Crystal; Space group; Method; Remark; Result
Ni₄GeSi; Pmn2₁, orthorhombic; PET-MAD-S 1.6 (machine-learned potential); -; "volume of the unit cell 133.0 Å³; number of formula units Z 2"
Cs₅AuCl₄; C2/m, monoclinic; PET-OMAD-S+D3(BJ) (machine-learned potential); -; "volume of the unit cell 783.3 Å³; number of atoms in the cell 20"
Mo; I4/mmm, tetragonal; DFT-HSE06; -; "volume of the unit cell (2 atoms) 31.43 Å³; volume per atom 15.72 Å³"
Hg₇S₂Se₅; R3m, rhombohedral; MACE-MPA-0 (machine-learned potential); -; "volume of the unit cell (hexagonal axes) 1257 Å³; number of atoms in the cell 42; volume per atom 29.92 Å³"
KBiNiO₃; P2₁/m, monoclinic; DFT-r2SCAN; -; volume of the unit cell (12 atoms) 194.2 Å³
Cs6Br5Cl; P-62m; DFT-PBEsol; -; "volume of the unit cell 545.4 Å³; number of formula units Z 1; volume per atom 45.45 Å³"
farringtonite Mg₃(PO₄)₂; -; HSE06+D3; -; "volume of the unit cell 308.6 Å³; number of atoms in the cell 26"
eta-Hf₃N₂; R3̄m, rhombohedral; RPBE; -; "volume of the unit cell (hexagonal axes, 15 atoms) 214.8 Å³; volume per atom 14.32 Å³"
ZrTiGe₂; Amm2, orthorhombic; DFT (LDA); -; "volume of the unit cell 133.1 Å³; number of formula units Z 2"
Sr₄Bi₂O; I4mm, tetragonal; DFT-PBEsol; -; volume of the unit cell (14 atoms) 431.5 Å³
Sr₂ZrGeO₆; Fm3̄m, cubic; PBEsol+U; -; "volume of the unit cell 494.4 Å³; number of formula units Z 4"
ordered Ba₀.₅Sr₀.₅HfO₃; P4/mmm, tetragonal; DFT-PBEsol; -; "volume of the unit cell (10 atoms) 140.4 Å³; volume per atom 14.04 Å³"
SrNiAgZn2; Cmcm; DFT-PBEsol; -; "volume of the unit cell 382.6 Å³; number of atoms in the cell 20"
LuYSc₂O₆; P4/mmm, tetragonal; DFT-PBE; -; "volume of the unit cell 128.4 Å³; number of formula units Z 1; volume per atom 12.84 Å³"
CTe₂; Cmce, orthorhombic; DFT (LDA); doubtful: it relaxed to a cell whose proportions differ from the given one's by over 8%; "volume of the unit cell (Z = 4) 316.5 Å³; volume per atom 26.38 Å³"
Pu₂Si₃; Fmmm, orthorhombic; DFT-r2SCAN; -; "volume of the unit cell 882.0 Å³; number of formula units Z 8"
Co₃PtAl₄; P4/mmm, tetragonal; DFT-r2SCAN; -; volume of the unit cell (8 atoms) 98.32 Å³
YCuSi; P63/mmc; DFT-r2SCAN; -; "volume of the unit cell 111.7 Å³; number of atoms in the cell 6"
Ba₅IrPtIn; Ima2, orthorhombic; DFT-r2SCAN; -; volume of the unit cell (32 atoms) 1178 Å³
Mg₂Zn₃S₅; C2, monoclinic; MACE-MPA-0+D3(BJ) (machine-learned potential); -; "volume of the unit cell 411.8 Å³; number of formula units Z 2; volume per atom 20.59 Å³"
V₄Pt; R3̄m, rhombohedral; AM05; -; "volume of the unit cell (hexagonal axes) 197.7 Å³; number of atoms in the cell 15"
Lu₁₂Y₁₁MoO₂₆(O₂)₁₁; Cm, monoclinic; HSEsol; -; "volume of the unit cell 1748 Å³; number of formula units Z 2"
ordered Cd₀.₅Mg₀.₅Se₀.₅Te₀.₅; R3m, rhombohedral; PBE0; -; volume of the unit cell (hexagonal axes, 12 atoms) 368.9 Å³
Sr₂NiGa₅Si; Pmma, orthorhombic; DFT-r2SCAN; -; volume of the unit cell (Z = 8) 1503 Å³
HfMoSi; P-62m; DFT-r2SCAN; -; "volume of the unit cell 147.6 Å³; number of atoms in the cell 9"
ordered Ba₀.₅Sr₀.₅PbO₃; P4/mmm, tetragonal; DFT-PBE; -; "volume of the unit cell 164.8 Å³; number of atoms in the cell 10"
Th₂Ge; I4/mcm, tetragonal; DFT-r2SCAN; -; "volume of the unit cell 335.6 Å³; number of atoms in the cell 12"
K₁₈BiP₅; P6̄m2, hexagonal; r2SCAN+rVV10; -; volume of the unit cell (24 atoms) 861.1 Å³
BaNiAlSi₂; P3̄m1, trigonal; DFT-r2SCAN; -; volume of the unit cell (80 atoms) 1606 Å³
Y2ZnRuO6; P21/c; DFT-r2SCAN; -; "volume of the unit cell 229.4 Å³; number of atoms in the cell 20"
Fe₂Pt; Pnma, orthorhombic; DFT-r2SCAN; -; volume of the unit cell (Z = 4) 160.6 Å³
Sc₂NiPt₂Zn; Ibam, orthorhombic; DFT-r2SCAN; -; "volume of the unit cell 400.1 Å³; number of formula units Z 4"